DFT results

crystal & space group & system & functional & remark & result \\
\hline
Ga$_{3}$InAg$_{4}$Ca$_{2}$ & #115 & - & DFT (r2SCAN) & - & mean Bader basin volume (Ca) 15.2 Å³; mean Bader basin volume (Ag) 24.4 Å³; mean Bader basin volume (In) 23.5 Å³; mean Bader basin volume (Ga) 20.7 Å³ \\
In$_{7}$Ag$_{4}$Sr$_{3}$ & #12 & - & DFT (r2SCAN) & - & states at the Fermi level per eV per atom of its element (Sr 4d) 0.53; states at the Fermi level per eV per atom of its element (Ag 4d) 0.050; states at the Fermi level per eV per atom of its element (In 5s) 0.067; states at the Fermi level per eV per atom of its element (In 5p) 0.46 \\
AlCa$_{3}$N & #221 & - & DFT (r2SCAN) & - & absorption of a small sphere in water (400 to 700 nm) 17 μm²/μm³; absorption of a small sphere in water (700 to 1350 nm) 18 μm²/μm³ \\
K$_{4}$P$_{3}$ & #63 & holes & r²SCAN with spin–orbit coupling & The undoped crystal's own electrons and holes change the coefficient by 10 μV/K or more up to 10²¹ per cm³ at 300 K, up to 10²¹ at 600 K and up to 10²¹ at 900 K, and the second set's often at heavier doping and lower temperature too. Those values, of which some even have their sign reversed, hang on the overlap, and on giving electrons and holes the same relaxation time. r2SCAN can close a real gap. HSE06 gives these bands no gap & Seebeck coefficient at 900 K (doping 1e+18 per cm³) 3 μV/K; Seebeck coefficient at 900 K (doping 1e+19 per cm³) 3 μV/K \\
CsDyZnSe3 & Cmcm & (010) surface, ending in Cs over 2 Se & r²SCAN+rVV10 & 4f levels left out & tensile surface stress averaged over directions -0.2 N/m \\
Sr2Ir4InSb3 & C222 & Sn substituting for Sb (4-fold site), 1 in 9 & hybrid DFT (HSE06) & - & substitution energy 0.30 eV \\
NiCo$_{3}$Si$_{8}$ & #221 & dilute Zr solute & DFT (r2SCAN) & it replaces Si; with a chemical potential of -0.3 eV for the replaced atom & heat of solution from its element 0.66 eV \\
AlSeH & #1 & - & rVV10 & - & lowest optical phonon at the zone centre (negative if imaginary) 62.21 cm⁻¹ \\